Calculated properties

CoEu2BaO5 (Immm, no. 71)
functional: HSE06
largest unsigned sphere-projected magnetic moment among europium sites: 5.91 μ_B
largest unsigned sphere-projected magnetic moment among cobalt sites: 2.50 μ_B

WPaBa2O6 (Fm-3m, no. 225)
functional: HSE06
largest unsigned sphere-projected magnetic moment among tungsten sites: 1.33 μ_B

RuCa2NaO6 (P21/c, no. 14)
functional: HSE06
largest unsigned sphere-projected magnetic moment among ruthenium sites: 0.51 μ_B
largest unsigned sphere-projected magnetic moment among oxygen sites: 0.16 μ_B

Mn2TlRbBr8 (P-3, no. 147)
functional: HSE06
largest unsigned sphere-projected magnetic moment among manganese sites: 4.36 μ_B

Cs2WSCl5 (I4mm)
functional: HSE06
largest unsigned sphere-projected magnetic moment among tungsten sites: 0.58 μ_B

Sr2HfNbO6 (P4/mmm)
functional: HSE06
largest unsigned sphere-projected magnetic moment among niobium sites: 0.27 μ_B

Na3V(CO3)(PO4) (P21/m)
functional: HSE06
largest unsigned sphere-projected magnetic moment among vanadium sites: 2.27 μ_B

Mg4Co5Te3O18 (C2/c)
functional: HSE06
largest unsigned sphere-projected magnetic moment among cobalt sites: 2.61 μ_B

SnMnMgCl6 (P-31c, no. 163)
functional: HSE06
largest unsigned sphere-projected magnetic moment among manganese sites: 4.49 μ_B

SnMn2NiO6 (P1, no. 1)
functional: HSE06
largest unsigned sphere-projected magnetic moment among manganese sites: 3.39 μ_B
largest unsigned sphere-projected magnetic moment among nickel sites: 1.70 μ_B

MnO5S (C2/c, no. 15)
functional: HSE06
largest unsigned sphere-projected magnetic moment among manganese sites: 2.31 μ_B

V8Sr16O31 (P1, no. 1)
functional: HSE06
largest unsigned sphere-projected magnetic moment among vanadium sites: 1.41 μ_B

CrTiSbO6 (P42nm)
functional: HSE06
largest unsigned sphere-projected magnetic moment among chromium sites: 2.46 μ_B

Ge3MoF9 (Cc, no. 9)
functional: HSE06
largest unsigned sphere-projected magnetic moment among molybdenum sites: 1.69 μ_B

IrCaSrO6 (P-31c, no. 163)
functional: HSE06
largest unsigned sphere-projected magnetic moment among iridium sites: 0.44 μ_B

KTiS2 (R-3m)
functional: HSE06
largest unsigned sphere-projected magnetic moment among titanium sites: 0.82 μ_B

Fe2MgBiO6 (R3, no. 146)
functional: HSE06
largest unsigned sphere-projected magnetic moment among iron sites: 3.96 μ_B
largest unsigned sphere-projected magnetic moment among oxygen sites: 0.15 μ_B
largest unsigned sphere-projected magnetic moment among bismuth sites: 0.11 μ_B

CoCdF6 (R-3, no. 148)
functional: HSE06
largest unsigned sphere-projected magnetic moment among cobalt sites: 0.93 μ_B

BiCr2TaO8 (Cmmm)
functional: HSE06
largest unsigned sphere-projected magnetic moment among chromium sites: 2.44 μ_B

Co3NiCs2F12 (C2/m, no. 12)
functional: HSE06
largest unsigned sphere-projected magnetic moment among cobalt sites: 3.20 μ_B
largest unsigned sphere-projected magnetic moment among nickel sites: 1.74 μ_B
largest unsigned sphere-projected magnetic moment among fluorine sites: 0.14 μ_B

cubic potassium manganese trichloride
functional: HSE06
largest unsigned sphere-projected magnetic moment among manganese sites: 4.45 μ_B
experiment: KMnCl3 (α, Pnma): ordered moment 4.6 μB (for Mn)

ZnHgLi2F8 (C2/m, no. 12)
functional: HSE06
largest unsigned sphere-projected magnetic moment among mercury sites: 0.34 μ_B
largest unsigned sphere-projected magnetic moment among zinc sites: 0.26 μ_B
largest unsigned sphere-projected magnetic moment among fluorine sites: 0.17 μ_B

CsSrMoF6 (Imma)
functional: HSE06
largest unsigned sphere-projected magnetic moment among molybdenum sites: 1.71 μ_B

manganese(II) phosphate fluoride (C2/c, no. 15)
functional: HSE06
largest unsigned sphere-projected magnetic moment among manganese sites: 4.26 μ_B